We ran PBEsol+DMFT on trigonal Bi2Ti6N in P-3m1, trigonal and found that its electronic heat capacity coefficient γ is 36.270 mJ/(mol K²). When orthorhombic FeW2B2 in Immm, orthorhombic is calculated with r²SCAN, the energy above hull is 16 meV/atom, the cohesive energy is 6.96 eV/atom, the states at Fermi level is 0.41 per eV per atom, the unenhanced Sommerfeld coefficient is 4.85 mJ/(mol K²), the density is 14.3 g/cm³ and the formation energy with spin-orbit coupling is -0.348 eV/atom. When cubic CrCu2O4 in Fd-3m, cubic is calculated with r²SCAN+U, the energy above hull is 125 meV/atom, the states at Fermi level is 0.44 per eV per atom, the unenhanced Sommerfeld coefficient is 7.35 mJ/(mol K²) and the density is 5.75 g/cm³. When amorphous Si58Al15B14Sr13 oxynitride with 50% N is calculated with r²SCAN+rVV10 (remark: a learned potential made the glass), the vibrational entropy at 300 K is 1.61 k_B per atom and the zero-point energy is 103 meV/atom. We ran PBEsol+DMFT on monoclinic NiCo2Fe3 in C2/m, monoclinic (at 9 GPa) and found that its electronic heat capacity coefficient γ is 76.32 mJ/(mol K²). We ran r²SCAN on rhombohedral AlPt6Sr2P in R-3m, rhombohedral and found that its energy above hull is 77 meV/atom, its cohesive energy is 5.37 eV/atom, its states at Fermi level is 0.35 per eV per atom, its unenhanced Sommerfeld coefficient is 8.3 mJ/(mol K²), its density is 11.46 g/cm³ and its formation energy with spin-orbit coupling is -0.857 eV/atom. When monoclinic Ti2S2SeTe in Pm, monoclinic is calculated with PBEsol+DMFT, the electronic heat capacity coefficient γ is 7.002 mJ/(mol K²). We ran r²SCAN on orthorhombic Ga2PdY5 in Pbam, orthorhombic and found that its energy above hull is 50 meV/atom, its cohesive energy is 4.39 eV/atom, its states at Fermi level is 0.63 per eV per atom, its unenhanced Sommerfeld coefficient is 11.92 mJ/(mol K²) and its density is 5.58 g/cm³.